DFT results

With DFT-r2SCAN, we obtain for Y₃Pt₃Al₈ [C2/m] an intraband plasma frequency of 3.13 eV, a v_F,rms of 4.68 ×10⁵ m/s, a resistivity–mean free path product (ρλ) of 24.8 ×10⁻¹⁶ Ω m², a smallest principal plasma frequency of 2.51 eV, a maximum Drude plasma frequency of 4.01 eV and a ρλ product along the best axis of 15.2 ×10⁻¹⁶ Ω m².
With DFT-r2SCAN, we obtain for Y₂CuAl₂ [C2/m] an intraband plasma frequency of 2.72 eV, a v_F,rms of 3.42 ×10⁵ m/s, a resistivity–mean free path product (ρλ) of 23.9 ×10⁻¹⁶ Ω m², a smallest principal plasma frequency of 2.19 eV, a maximum Drude plasma frequency of 3.18 eV and a ρλ product along the best axis of 17.7 ×10⁻¹⁶ Ω m².
With DFT-r2SCAN, we obtain for ZrMnSi [Pnma] an intraband plasma frequency of 1.28 eV, a v_F,rms of 2.08 ×10⁵ m/s, a resistivity–mean free path product (ρλ) of 64.9 ×10⁻¹⁶ Ω m², a smallest principal plasma frequency of 1.09 eV, a maximum Drude plasma frequency of 1.53 eV and a ρλ product along the best axis of 50.1 ×10⁻¹⁶ Ω m².
Calculations on SrBiMn2O6 [Cm] with r2SCAN+U yield an intraband plasma frequency of 3.15 eV, a v_F,rms of 6.37 ×10⁵ m/s, a resistivity–mean free path product (ρλ) of 31.9 ×10⁻¹⁶ Ω m², a smallest principal plasma frequency of 3.00 eV, a maximum Drude plasma frequency of 3.39 eV and a ρλ product along the best axis of 30.6 ×10⁻¹⁶ Ω m².
With DFT-r2SCAN, we obtain for BaAu₁₂Ga₆ [R3̄m] an intraband plasma frequency of 4.70 eV, a v_F,rms of 7.32 ×10⁵ m/s, a resistivity–mean free path product (ρλ) of 17.2 ×10⁻¹⁶ Ω m², a smallest principal plasma frequency of 4.56 eV, a maximum Drude plasma frequency of 4.98 eV and a ρλ product along the best axis of 15.7 ×10⁻¹⁶ Ω m².
Calculations on Hf₅Fe₄Ni [P4/mmm] with DFT-r2SCAN yield an intraband plasma frequency of 3.19 eV, a v_F,rms of 3.70 ×10⁵ m/s, a resistivity–mean free path product (ρλ) of 19.4 ×10⁻¹⁶ Ω m², a smallest principal plasma frequency of 2.47 eV, a maximum Drude plasma frequency of 3.49 eV and a ρλ product along the best axis of 16.6 ×10⁻¹⁶ Ω m².
Calculations on Tl₂Cr₃Te₆ [C2/m] with r2SCAN+rVV10 yield an intraband plasma frequency of 2.20 eV, a v_F,rms of 4.37 ×10⁵ m/s, a resistivity–mean free path product (ρλ) of 46.6 ×10⁻¹⁶ Ω m², a smallest principal plasma frequency of 1.82 eV, a maximum Drude plasma frequency of 2.37 eV and a ρλ product along the best axis of 38.8 ×10⁻¹⁶ Ω m².
With DFT-r2SCAN, we obtain for Pd₆ZnBi [P4/mmm] an intraband plasma frequency of 3.69 eV, a v_F,rms of 3.36 ×10⁵ m/s, a resistivity–mean free path product (ρλ) of 14.4 ×10⁻¹⁶ Ω m², a smallest principal plasma frequency of 3.61 eV, a maximum Drude plasma frequency of 3.85 eV and a ρλ product along the best axis of 12.4 ×10⁻¹⁶ Ω m².
With DFT-r2SCAN, we obtain for Cu14AuAl [Amm2] an intraband plasma frequency of 6.81 eV, a v_F,rms of 8.51 ×10⁵ m/s, a resistivity–mean free path product (ρλ) of 9.52 ×10⁻¹⁶ Ω m², a smallest principal plasma frequency of 6.62 eV, a maximum Drude plasma frequency of 6.98 eV and a ρλ product along the best axis of 9.24 ×10⁻¹⁶ Ω m².
Calculations on La₆PdZn₂ [P6̄2m] with DFT-r2SCAN yield an intraband plasma frequency of 2.35 eV, a v_F,rms of 2.55 ×10⁵ m/s, a resistivity–mean free path product (ρλ) of 24.8 ×10⁻¹⁶ Ω m², a smallest principal plasma frequency of 2.00 eV, a maximum Drude plasma frequency of 2.94 eV and a ρλ product along the best axis of 15.6 ×10⁻¹⁶ Ω m².
With DFT-r2SCAN, we obtain for Nb2FeSi2 [C2/m] an intraband plasma frequency of 1.77 eV, a v_F,rms of 1.83 ×10⁵ m/s, a resistivity–mean free path product (ρλ) of 31.1 ×10⁻¹⁶ Ω m², a smallest principal plasma frequency of 1.61 eV, a maximum Drude plasma frequency of 1.95 eV and a ρλ product along the best axis of 26.3 ×10⁻¹⁶ Ω m².
With r2SCAN+rVV10, we obtain for La₃PtBi [Cmcm] an intraband plasma frequency of 2.44 eV, a v_F,rms of 2.80 ×10⁵ m/s, a resistivity–mean free path product (ρλ) of 24.9 ×10⁻¹⁶ Ω m², a smallest principal plasma frequency of 2.13 eV, a maximum Drude plasma frequency of 2.91 eV and a ρλ product along the best axis of 18.2 ×10⁻¹⁶ Ω m².
Calculations on Pd₃Pt₆Ag [P3̄m1] with DFT-r2SCAN yield an intraband plasma frequency of 6.26 eV, a v_F,rms of 3.93 ×10⁵ m/s, a resistivity–mean free path product (ρλ) of 6.13 ×10⁻¹⁶ Ω m², a smallest principal plasma frequency of 4.05 eV, a maximum Drude plasma frequency of 7.11 eV and a ρλ product along the best axis of 4.74 ×10⁻¹⁶ Ω m².
With r2SCAN+rVV10, we obtain for La₄YAs₅ [I4/m] an intraband plasma frequency of 0.53 eV, a v_F,rms of 3.13 ×10⁵ m/s and a resistivity–mean free path product (ρλ) of 592 ×10⁻¹⁶ Ω m².
With DFT-r2SCAN, we obtain for HfNbB₄ [Immm] an intraband plasma frequency of 6.63 eV, a v_F,rms of 8.21 ×10⁵ m/s, a resistivity–mean free path product (ρλ) of 9.79 ×10⁻¹⁶ Ω m², a smallest principal plasma frequency of 6.11 eV, a maximum Drude plasma frequency of 7.00 eV and a ρλ product along the best axis of 9.10 ×10⁻¹⁶ Ω m².
Calculations on SrIr₃Ga₄ [P4/mmm] with DFT-r2SCAN yield an intraband plasma frequency of 4.39 eV, a v_F,rms of 5.38 ×10⁵ m/s, a resistivity–mean free path product (ρλ) of 14.8 ×10⁻¹⁶ Ω m², a smallest principal plasma frequency of 4.20 eV, a maximum Drude plasma frequency of 4.49 eV and a ρλ product along the best axis of 13.8 ×10⁻¹⁶ Ω m².
Calculations on TaPd8 [I4/mmm] with DFT-r2SCAN yield an intraband plasma frequency of 5.08 eV, a v_F,rms of 4.92 ×10⁵ m/s, a resistivity–mean free path product (ρλ) of 11.2 ×10⁻¹⁶ Ω m², a smallest principal plasma frequency of 4.78 eV, a maximum Drude plasma frequency of 5.22 eV and a ρλ product along the best axis of 11.0 ×10⁻¹⁶ Ω m².
With DFT-r2SCAN, we obtain for Ag₂Au₃Sn₂ [C2/m] an intraband plasma frequency of 6.05 eV, a v_F,rms of 9.42 ×10⁵ m/s, a resistivity–mean free path product (ρλ) of 13.2 ×10⁻¹⁶ Ω m², a smallest principal plasma frequency of 5.54 eV, a maximum Drude plasma frequency of 6.30 eV and a ρλ product along the best axis of 12.3 ×10⁻¹⁶ Ω m².
With DFT-r2SCAN, we obtain for Ni₅ZnGa₂ [Cmmm] an intraband plasma frequency of 3.16 eV, a v_F,rms of 4.04 ×10⁵ m/s, a resistivity–mean free path product (ρλ) of 22.3 ×10⁻¹⁶ Ω m², a smallest principal plasma frequency of 2.63 eV, a maximum Drude plasma frequency of 3.88 eV and a ρλ product along the best axis of 16.4 ×10⁻¹⁶ Ω m².
With DFT-r2SCAN, we obtain for Cu₂ZnAlS₄ [I4̄2m] an intraband plasma frequency of 1.92 eV, a v_F,rms of 2.29 ×10⁵ m/s, a resistivity–mean free path product (ρλ) of 31.7 ×10⁻¹⁶ Ω m², a smallest principal plasma frequency of 1.10 eV, a maximum Drude plasma frequency of 2.22 eV and a ρλ product along the best axis of 24.1 ×10⁻¹⁶ Ω m².
Calculations on Mg₄NiGa [C2/c] with DFT-r2SCAN yield an intraband plasma frequency of 4.42 eV, a v_F,rms of 6.35 ×10⁵ m/s, a resistivity–mean free path product (ρλ) of 17.4 ×10⁻¹⁶ Ω m², a smallest principal plasma frequency of 4.00 eV, a maximum Drude plasma frequency of 4.87 eV and a ρλ product along the best axis of 15.0 ×10⁻¹⁶ Ω m².
Calculations on Zr₄W₂C₃P₃ [C2/c] with DFT-r2SCAN yield an intraband plasma frequency of 2.76 eV, a v_F,rms of 4.01 ×10⁵ m/s, a resistivity–mean free path product (ρλ) of 27.0 ×10⁻¹⁶ Ω m², a smallest principal plasma frequency of 2.52 eV, a maximum Drude plasma frequency of 2.97 eV and a ρλ product along the best axis of 23.7 ×10⁻¹⁶ Ω m².
With DFT-r2SCAN, we obtain for Ti₄Rh₃Pd₂ [C2/m] an intraband plasma frequency of 2.67 eV, a v_F,rms of 2.77 ×10⁵ m/s, a resistivity–mean free path product (ρλ) of 21.4 ×10⁻¹⁶ Ω m², a smallest principal plasma frequency of 2.21 eV, a maximum Drude plasma frequency of 2.87 eV and a ρλ product along the best axis of 18.3 ×10⁻¹⁶ Ω m².
Calculations on PrMgNi₄ [F4̄3m] with DFT-r2SCAN yield an intraband plasma frequency of 3.34 eV, a v_F,rms of 3.47 ×10⁵ m/s, a resistivity–mean free path product (ρλ) of 16.3 ×10⁻¹⁶ Ω m² and a transport spin polarization P_t of -31 %.
Calculations on FePt₂Ag [R3̄m] with DFT-r2SCAN yield an intraband plasma frequency of 6.87 eV, a v_F,rms of 7.03 ×10⁵ m/s, a resistivity–mean free path product (ρλ) of 8.15 ×10⁻¹⁶ Ω m², a smallest principal plasma frequency of 5.22 eV, a maximum Drude plasma frequency of 7.56 eV and a ρλ product along the best axis of 6.62 ×10⁻¹⁶ Ω m².
With DFT-r2SCAN, we obtain for InGa₄Bi [P6/mmm] an intraband plasma frequency of 7.18 eV, a v_F,rms of 10.8 ×10⁵ m/s, a resistivity–mean free path product (ρλ) of 10.8 ×10⁻¹⁶ Ω m², a smallest principal plasma frequency of 6.43 eV, a maximum Drude plasma frequency of 7.53 eV and a ρλ product along the best axis of 9.65 ×10⁻¹⁶ Ω m².
With DFT-r2SCAN, we obtain for NiRu₃Sb₈ [P2/m] an intraband plasma frequency of 2.16 eV, a v_F,rms of 3.86 ×10⁵ m/s, a resistivity–mean free path product (ρλ) of 49.2 ×10⁻¹⁶ Ω m², a smallest principal plasma frequency of 1.26 eV, a maximum Drude plasma frequency of 3.12 eV and a ρλ product along the best axis of 30.1 ×10⁻¹⁶ Ω m².
With DFT-r2SCAN, we obtain for La₂Pd₃Ga₄Si [P4̄m2] an intraband plasma frequency of 4.07 eV, a v_F,rms of 4.62 ×10⁵ m/s, a resistivity–mean free path product (ρλ) of 15.0 ×10⁻¹⁶ Ω m², a smallest principal plasma frequency of 2.30 eV, a maximum Drude plasma frequency of 4.71 eV and a ρλ product along the best axis of 11.5 ×10⁻¹⁶ Ω m².
With DFT-r2SCAN, we obtain for YbZr₄S₈ [R3̄m] an intraband plasma frequency of 2.95 eV, a v_F,rms of 4.34 ×10⁵ m/s, a resistivity–mean free path product (ρλ) of 26.1 ×10⁻¹⁶ Ω m², a smallest principal plasma frequency of 2.14 eV, a maximum Drude plasma frequency of 3.28 eV and a ρλ product along the best axis of 21.6 ×10⁻¹⁶ Ω m².
With r2SCAN+rVV10, we obtain for Y₆SbTe₃Se₂ [C2/m] an intraband plasma frequency of 3.30 eV, a v_F,rms of 5.04 ×10⁵ m/s, a resistivity–mean free path product (ρλ) of 24.6 ×10⁻¹⁶ Ω m², a smallest principal plasma frequency of 2.54 eV, a maximum Drude plasma frequency of 3.68 eV and a ρλ product along the best axis of 20.7 ×10⁻¹⁶ Ω m².
With DFT-r2SCAN, we obtain for NiHfON [P2₁/m] an intraband plasma frequency of 1.89 eV, a v_F,rms of 2.35 ×10⁵ m/s, a resistivity–mean free path product (ρλ) of 35.6 ×10⁻¹⁶ Ω m², a smallest principal plasma frequency of 0.62 eV, a maximum Drude plasma frequency of 2.36 eV and a ρλ product along the best axis of 22.0 ×10⁻¹⁶ Ω m².
Calculations on SrPdIn5 [P4/mmm] with DFT-r2SCAN yield an intraband plasma frequency of 5.55 eV, a v_F,rms of 9.20 ×10⁵ m/s, a resistivity–mean free path product (ρλ) of 15.6 ×10⁻¹⁶ Ω m², a smallest principal plasma frequency of 4.94 eV, a maximum Drude plasma frequency of 5.83 eV and a ρλ product along the best axis of 14.5 ×10⁻¹⁶ Ω m².